CuCoGaO4 (space group Imma), at 300 K
functional: r2SCAN+U
phonon frequency below which 50% of the heat is carried: 71 cm⁻¹
phonon frequency below which 90% of the heat is carried: 163 cm⁻¹

Bi2OSe2 (space group P4/nmm), temperature: 300 K
functional: r2SCAN+rVV10
phonon frequency below which 50% of the heat is carried: 54 cm⁻¹
phonon frequency below which 90% of the heat is carried: 143 cm⁻¹

half-Heusler ZrRhBi, temperature: 300 K
functional: r2SCAN meta-GGA
phonon frequency below which 50% of the heat is carried: 54 cm⁻¹
phonon frequency below which 90% of the heat is carried: 97 cm⁻¹

Ni3B (space group Pnma), temperature: 600 K
functional: r2SCAN meta-GGA
phonon frequency below which 50% of the heat is carried: 81 cm⁻¹
phonon frequency below which 90% of the heat is carried: 209 cm⁻¹